DFT results

| Formula | Functional | α_c (300 K, r²SCAN) [ppm/K] |
|---|---|---|
| CuAu-type copper indium sulfide | r2SCAN, quasi-harmonic to first order | 8.6 |